Calculations on KSbO2 [C2/c] with HSE06 yield an electronic permittivity of 3.41, a refractive index of 1.85, a birefringence of 0.247, a reflectance below the gap of 0.089 and an electronic polarisability of 8.02 Å³ per formula unit.
With r2SCAN and HSE06, we obtain for K2IrF6 [P-3m1] an electronic permittivity of 2.28, an ionic permittivity of 3.92, a refractive index of 1.51, a birefringence of 0.032, a reflectance below the gap of 0.041 and an electronic polarisability of 9.41 Å³ per formula unit.
With HSE06, we obtain for SrSn(PO4)2 [C2/m] an electronic permittivity of 2.70, a refractive index of 1.64, a birefringence of 0.025, a reflectance below the gap of 0.059 and an electronic polarisability of 13.8 Å³ per formula unit.
Calculations on CaRhF5 [C2/c] with r²SCAN (remark: has imaginary modes) yield an electronic permittivity of 2.73, a refractive index of 1.65, a birefringence of 0.199, a reflectance below the gap of 0.061, an electronic polarisability of 9.04 Å³ per formula unit and a highest polar longitudinal frequency of 670 cm-1.
Calculations on MFM-300(V) (C16H8O10V2) with HSE06 yield an electronic permittivity of 2.15, a refractive index of 1.47, a birefringence of 0.163, a reflectance below the gap of 0.036 and an electronic polarisability of 45.5 Å³ per formula unit.
Calculations on BaAg2SnSe2S2 [C2] with r2SCAN and r2SCAN+rVV10 yield an electronic permittivity of 6.66, an ionic permittivity of 5.50, a refractive index of 2.58, a birefringence of 0.265, a reflectance below the gap of 0.195 and an electronic polarisability of 32.7 Å³ per formula unit.
Calculations on Sr3Cr2HfO9 [C2] with r2SCAN+U and HSE06 yield an electronic permittivity of 5.35, an ionic permittivity of 34.4, a refractive index of 2.31, a birefringence of 0.155, a reflectance below the gap of 0.157 and an electronic polarisability of 25.5 Å³ per formula unit.
Calculations on Ba10(PO4)6S [P-3] with r²SCAN yield an electronic permittivity of 2.98, an ionic permittivity of 8.67, a refractive index of 1.73, a birefringence of 0.009, a reflectance below the gap of 0.071 and an electronic polarisability of 66.4 Å³ per formula unit.